Calculated properties

Lu₃TlC in Pm-3m | r²SCAN | unit cell volume: 107.9 Å³ | number of formula units Z: 1 | volume per atom: 21.58 Å³
RbLiSnAs₂ in C2/m | r²SCAN+rVV10 | conventional cell volume: 577.4 Å³ | number of formula units Z: 4 | volume per atom: 28.87 Å³
BaBeSn2S6 in P1 | r²SCAN+rVV10 | unit cell volume: 240.6 Å³ | number of formula units Z: 1 | volume per atom: 24.06 Å³
PrMn₂Si₂ in I4/mmm | r²SCAN | conventional cell volume (10 atoms): 180.5 Å³ | volume per atom: 18.05 Å³
Ta₂Se₅ in C2/m | SevenNet-0 (machine-learned potential) (remark: doubtful: it relaxed to a cell whose proportions differ from the given one's by over 8%) | unit cell volume (14 atoms): 497.3 Å³ | volume per atom: 35.52 Å³
AuAg₂Zn in I4/mmm | TM | unit cell volume: 128.8 Å³ | number of atoms in the cell: 8
Al₄N₃Sb in P3m1 | PBE+D3(BJ) (remark: doubtful: the cell may not be fully relaxed) | unit cell volume (Z = 2): 321.8 Å³
ordered Sn₀.₁₂₅Ge₀.₈₇₅Te in Cm | r²SCAN+rVV10 | volume of the conventional unit cell (32 atoms): 893.0 Å³